First-principles data

formula	symmetry	functional	result
tetragonal NbMo7	No. 123	DFT (r2SCAN)	conventional cell volume (8 atoms) 127.5 Å³
Ru	Fm-3m	EAM (force field)	unit cell volume (4 atoms) 57.25 Å³